{"compound": "Ga3Ir4Co", "space_group": "I4/mmm, No. 139", "method": "r2SCAN with spin–orbit coupling", "magnetic anisotropy constant [MJ/m³]": -5.07, "magnetic anisotropy energy [meV per magnetic atom]": -3.4, "spin magnetisation [T]": 0.26}
{"compound": "MgPd2Ga", "space_group": "Fm-3m", "method": "r²SCAN", "density of states within about 0.2 eV of the Fermi level [states/eV per atom]": 0.372, "mean Fermi velocity [10⁵ m/s]": 9.216, "shear modulus (Hill average) [GPa]": 32.35, "Young's modulus (Hill average) [GPa]": 89.86, "elastic constant C11 [GPa]": 147.0, "elastic constant C12 [GPa]": 128.3}
{"compound": "CaNa6Br8", "space_group": "Fm-3m, No. 225", "method": "r2SCAN+rVV10", "electron density of states mass [m_e]": 0.33, "effective density of conduction states at 300 K [per cm³]": 4.9e+18, "distance to the next conduction band [eV]": 0.95, "hole mass [m_e]": 2.6, "hole density of states mass [m_e]": 6.3, "effective density of valence states at 300 K [per cm³]": 4e+20}
{"compound": "Sr2MnWO6", "space_group": "P21/c", "system": "element: O", "method": "harmonic phonons in HSE06 (as a correction to r2SCAN's, with PBEsol+U's Born charges)", "root-mean-square displacement of O along one axis at 0 K by HSE06 [Å]": 0.0598, "root-mean-square displacement of O along one axis at 298 K by HSE06 [Å]": 0.094}
{"compound": "LaMoO4", "space_group": "Cmcm", "method": "r2SCAN+U shifted to the HSE06 gap", "computed onset above band gap [eV]": 0.32, "onset of direct absorption at 10 per μm [eV]": 3.49, "direct absorption at 589 nm [per μm]": 0.52, "efficiency of an ideal solar cell 0.5 μm thick by direct absorption [%]": 9.7}
{"compound": "MoY6O12", "space_group": "R-3, No. 148", "system": "La_Y defect, dopant: La, 5.56%", "method": "HSE", "lattice constant a [Å]": 9.761, "lattice constant c [Å]": 9.343, "mean distance from the doped site to its 7 nearest neighbours [Å]": 2.441, "change in volume per atom [%]": 1.103}
{"compound": "Zn2LaCaSi2", "space_group": "P-3m1, No. 164", "method": "r²SCAN", "elastic constant (C11) [GPa]": 168, "elastic constant (C12) [GPa]": 32.8, "elastic constant (C13) [GPa]": 34.7, "elastic constant (C33) [GPa]": 93.9, "elastic constant (C44) [GPa]": 43.5, "elastic constant (C14) [GPa]": -2.9}
{"compound": "Tl2Cu2ThTe4", "space_group": "C2/m", "method": "r²SCAN", "r2SCAN gap without the coupling [eV]": 0.69}